Calculations on CdPdY₂ (No. 123) with PET-OMAD-S (machine-learned potential) yield an elastic constant C44 of 34.53 GPa, a ν (Hill average) of 0.329, a polycrystalline longitudinal sound velocity of 3.972 km/s, an aggregate shear-wave velocity V_S of 2.007 km/s and a Θ_D (elastic) of 236.2 K.
With r2SCAN, we obtain for FeMoV₆ (No. 65) a net magnetization of 0.02 Bohr magnetons per atom.
With r2SCAN+D3(BJ), we obtain for a sheet of Bi2Sb4SeTe8 (Cm) (1 layer) a formation energy from the elements of -0.13 eV/atom.
With HSE06, we obtain for Y3In3PaSe8 (R-3m) a calculated E_g^dir of 1.41 eV.
With r2SCAN, we obtain for Ba₃O₉Sb₂Zn (No. 194) a maximum polar LO phonon wavenumber of 727 cm^-1.
Calculations on CCo₆Pd₃ (No. 69) (u: 6.4, double counting: fixed, bands: r2scan, kelvin: 600) with r2SCAN+DMFT at 600 K with U = 6.4 eV and a fixed double counting, paramagnetic yield a band gap of the paramagnetic state from DMFT of 0.0 eV, a maximum single-axis long-lived local moment of the paramagnetic phase from DMFT of 1.29 μB and a largest DMFT instantaneous local moment m_inst along the spin quantisation axis of 1.76 μB.
With AM05, we obtain for AgGaO₈SSe (No. 12) (C2/m site ordering, fraction of unlike pairs = 0%) (remark: doubtful: it includes the strain energy of another functional's geometry) a ΔE vs. Cm order of 1.455 meV per atom.
Calculations on C₃Ca₂Na₂O₉ (No. 38) with r2SCAN shifted to the HSE06 gap yield a refractive index for 589 nm light polarised parallel to the a-axis of 1.59, a n (E ∥ b, λ = 589 nm) of 1.62 and a n (E ∥ c, λ = 589 nm) of 1.57. In experiments on it, the refractive index is 1.555 (shortite, at 589 nm, single listed index).